compound & symmetry & functional & result \\
\hline
CuCo(CO3)2 & P21/c & r²SCAN & unit cell volume 185.4 Å³; number of atoms in the cell 20 \\
Al2 As1 P1 & P4/mmm & PBEsol & unit cell volume 68.09 Å³; number of formula units Z 1 \\
Cd5 Pb1 S3 Te3 & P1 & r²SCAN & unit cell volume 373.3 Å³; number of formula units Z 1 \\
Fe2Ni3Cu & P4/mmm & EAM (force field) & unit cell volume (6 atoms) 68.14 Å³ \\
C2 P1 S1 Ti4 & P-6m2 & SOGGA11 & unit cell volume (Z = 1) 103.0 Å³ \\
Ga1 In1 Rh2 & P4/mmm & r²SCAN & unit cell volume 59.96 Å³; number of atoms in the cell 4; volume per atom 14.99 Å³ \\
C2 Ge2 Si1 Sn3 & P3m1 & PBEsol & unit cell volume 155.6 Å³; number of atoms in the cell 8 \\
C1 Si1 Ta2 & Pmn21 & r2SCAN+SOC & unit cell volume (8 atoms) 112.7 Å³ \\
LaNiGa3 & I4mm & r²SCAN & unit cell volume 186.9 Å³; number of atoms in the cell 10 \\
KPaGeO5 & C2/c & r²SCAN & unit cell volume (Z = 4) 520.6 Å³ \\
Rh2 Ru1 & P-3m1 & r²SCAN & unit cell volume (3 atoms) 40.96 Å³; volume per atom 13.65 Å³ \\
B5 N2 P2 Sb1 & R3m & PBEsol & unit cell volume (hexagonal axes, 30 atoms) 310.9 Å³ \\
MgAl2O4 spinel & Fd-3m & MACE-MPA-0 (machine-learned potential) & unit cell volume (56 atoms) 543.2 Å³ \\
O40 Sb9 V11 & P-1 & r2SCAN+U & unit cell volume (Z = 1) 656.4 Å³; volume per atom 10.94 Å³ \\
IrPt4 & I4/m & MACE-MPA-0 (machine-learned potential) & unit cell volume 153.4 Å³; number of atoms in the cell 10; volume per atom 15.34 Å³ \\
Al3 Co4 Ti1 & I4/mmm & PBEsol & unit cell volume 186.7 Å³; number of atoms in the cell 16; volume per atom 11.67 Å³ \\